DFT results

DFT-r2SCAN predicts that Ti5Si (#189) has an average interband contribution to Im(ε) in the 800–2500 nm range of 44.
DFT-HSE06 predicts that Sr3Ga2O6 (#1) has a calculated minimum vertical gap between the valence and conduction bands of 4.52 eV.
RPA, on RPBE's structures predicts that the ZrWC2 (10-14) surface (#166) (sites: 2) has an adsorption energy of CO in the random phase approximation of -0.70 eV.
r2SCAN+rVV10 predicts that PbLuMn2Te8 (#99) (wavelength: 633, thickness: 10) has a redness (a*) of 14, a CIELAB b* of -18, a CIELAB chroma C*_ab of 23, a solar absorptance of a flat surface of 47 %, a luminous transmittance in daylight (10 nm film) of 68 % and a bandwidth of hyperbolic dispersion of 1.66 eV.
r2SCAN+rVV10 gives RuIrSb4C6O6F26 (#1) a shear modulus μ of 6 GPa and an E-modulus of 16 GPa.
r2SCAN+D3(BJ) predicts that B1 ZnO has a calculated band gap of 1.62 eV. In experiments on ZnO (hexagonal), the band gap is 3.3 eV (298 K, direct, approximate).
DFT-r2SCAN predicts that Ti5TaZn4 (#123) has an average volume per atom of 15.9 Å³ per atom.
DFT-r2SCAN gives Sc2Rh4ZnAl (P4/mmm) an average net Bader charge per Sc atom of 1.59 e, an average net Bader charge per Rh atom of -1.27 e, an average net Bader charge per Zn atom of 0.24 e and an average net Bader charge per Al atom of 1.67 e.
r2SCAN+rVV10 gives C9H14CuF3O3S (#2) a C24 of -1.3 GPa, a C25 of 1.0 GPa, a C26 of 2.3 GPa, a C34 of -2.5 GPa, a C35 of 1.9 GPa and a C36 of -1.4 GPa.
DFT-HSE06 gives Ga substituting for Zn (site 3 of 3) in Hg2Zn3S5 (Cm) (1 in 9) (remark: doubtful: it includes the strain energy of another functional's geometry) a ΔE_sub of 1.33 eV.
DFT-r2SCAN gives Y4Mg7Ge6 (C2/m) a 4d orbital population per Y atom (occupied states) of 2.2, an occupied Y 4d band centre relative to E_F of -2.51 eV, a 4s orbital population per Ge atom (occupied states) of 1.5, an occupied Ge 4s band centre relative to E_F of -9.00 eV, a 4p orbital population per Ge atom (occupied states) of 3.9 and an occupied Ge 4p band centre relative to E_F of -2.70 eV.
DFT-r2SCAN predicts that the CaRh2B2 (111) surface (#70) (top layer Ca, then B) has an E_vac − E_F of 3.30 eV.
PBEsol, with HSE06's band energies predicts that Zn2GeSiAs4 (#82) (carriers: electrons) has an electron mobility along the highest-mobility axis (full matrix elements) of 1800 cm²/(V s), a μ_n in the basal plane of a hexagonal, trigonal or tetragonal structure of 1600 cm²/(V s), an electron mobility along the c axis of a tetragonal, trigonal or hexagonal crystal of 1800 cm²/(V s), an electron weighted mobility μ_w (mobility × DOS mass^(3/2)) of 310 cm²/(V s), an electron momentum relaxation time of 190 fs and a magnitude of the Seebeck coefficient at an electron concentration of 10¹⁸ cm⁻³ in that model of 310 uV/K.
r2SCAN+rVV10 shifted to the HSE06 gap gives K3Er2YSe6 (#12) (remark: 4f levels left out) an optical absorption edge at 1 μm⁻¹ (direct transitions only) of 3.63 eV, a calculated optical absorption onset relative to E_g of 0.88 eV, an optical absorption edge at 10 μm⁻¹ (direct transitions only) of 3.71 eV, a coefficient of direct absorption for 589 nm light of 0.00 per μm and an ideal solar conversion efficiency of a 0.5 micron thick PV cell without phonon-assisted absorption of 0.6 %.
DFT-r2SCAN gives LaDy3S6 (#11) a vibrational contribution to the free energy at 50 K of 33 meV/atom, a vibrational contribution to the free energy at 100 K of 29 meV/atom, a vibrational contribution to the free energy at 200 K of 11 meV/atom, a vibrational contribution to the free energy at 298 K of -17 meV/atom, a vibrational contribution to the free energy at 600 K of -148 meV/atom and a vibrational contribution to the free energy at 1000 K of -380 meV/atom.
DFT-r2SCAN gives YNaSSe (#65) a harmonic mean of the directional hole effective masses of 0.444 m0.
DFT-PBEsol predicts that NaGaS2 (#164) has a lowest Γ-point phonon frequency excluding acoustic modes (imaginary reported as negative) of 119.8 cm⁻¹.
r2SCAN with spin–orbit coupling gives Hf6MnGa2 (#189) an orbital moment μ_L of Mn with magnetisation parallel to [210] of -0.047 Bohr magnetons.
DFT-r2SCAN predicts that CaMg3Pt2 (#12) has a DOS at E_F with SOC of 0.35 per eV per atom and an atomization energy per atom with SOC of 3.61 eV per atom.
DFT-r2SCAN predicts that TaCrB4 (#191) has an Im ε_inter at ħω = 0.5 eV of 47, an Im ε_inter at ħω = 0.75 eV of 53, an Im ε_inter at ħω = 1 eV of 50, an Im ε_inter at ħω = 1.25 eV of 44, an Im ε_inter at ħω = 1.5 eV of 34 and an Im ε_inter at ħω = 2 eV of 26.
r2SCAN with spin–orbit coupling gives Ba2ZnBiSb (Cmc21) (remark: The undoped crystal's own electrons and holes change the coefficient by 10 μV/K or more up to 10¹⁸ per cm³ at 300 K, up to 10¹⁹ at 600 K and up to 10¹⁹ at 900 K, and the second set's often at heavier doping and lower temperature too. Those values, of which some even have their sign reversed, hang on the gap, and on giving electrons and holes the same relaxation time. r2SCAN usually makes a gap too narrow. HSE06 gives these bands a gap of 0.25 eV) a thermopower of the undoped material at room temperature assuming DOS-proportional scattering of -225 uV/K, a thermopower of the undoped material at 600 K assuming DOS-proportional scattering of -121 uV/K and a thermopower of the undoped material at 900 K assuming DOS-proportional scattering of -76 uV/K.
DFT-r2SCAN gives MgPd6Sb (#123) an unscreened intraband plasma energy of 4.02 eV, a minimum unscreened ħω_p over polarizations of 3.85 eV, a plasmonic quality factor −ε_1/ε_2 at 633 nm of 0.29, an α_s (opaque sample) of 36 %, a luminous transmittance T_lum for a 10 nm thin film of 20 % and a hyperbolic bandwidth of 0.00 eV.
DFT-r2SCAN predicts that Mg6AuSn2 (#71) has a CIELAB lightness of 70, an a* value of -5, a yellowness (b*) of -13 and a CIE 1976 a,b chroma of 14.
DFT-r2SCAN predicts that Sc substituting for W (site 2 of 2) in TiW2NbO8 (Pmm2) (1 in 4) has an average DOS within approximately ±0.4 eV of the Fermi level of 0.351 states/eV per atom.
DFT-r2SCAN gives LaRuPN (#129) an optical dielectric constant (real part, 633 nm) of 9.7 and an imaginary part of the dielectric constant at a wavelength of 633 nm of 7.1.
DFT-r2SCAN predicts that BaSrMo2O8 (#119) has a √⟨u²⟩ per Cartesian component for Ba at 0 K of 0.038 Å, a √⟨u²⟩ per Cartesian component for Sr at 0 K of 0.044 Å, a √⟨u²⟩ per Cartesian component for Mo at 0 K of 0.039 Å and a √⟨u²⟩ per Cartesian component for O at 0 K of 0.071 Å.
DFT-r2SCAN gives In3Ga5 (#123) a formation energy from the elements of 0.11 eV per atom.
DFT-r2SCAN gives ScMn6Sn4Ge2 (#38) a DOS at E_F with SOC of 0.42 per eV per atom.
rVV10 gives an ultrathin sheet of MgSb2F8 (#12) (1-layer-thick film) a cleavage energy of 0.51 J/m².
r2SCAN shifted to the HSE06 gap predicts that LaGaOSe2 (#29) has a zero-frequency electronic refractive index of 2.50, a high-frequency dielectric constant of 6.23, an index of refraction at 589 nm of 2.65, a birefringence in the long-wavelength limit of 0.171, a Δn(589 nm) of 0.216 and an optical absorption edge at 1 μm⁻¹ (direct transitions only) of 3.01 eV.
r2SCAN+rVV10 predicts that CsLaSiS4 (#11) has an E_hull of 0.0 meV/atom, a crystal binding energy relative to isolated atoms of 4.91 eV per atom and a ρ of 3.67 g/cm³. In experiments on CsLaSiS4 (orthorhombic), the density is 3.659 g/cm³ (single crystal, calculated from X-ray cell).
r2SCAN+U gives Fe2TiO5 (C2) a formation energy from the elements of -2.24 eV per atom. When Fe2TiO5 (pseudobrookite, Cmcm) is measured, the formation enthalpy is -1753.5 kJ/mol (298 K).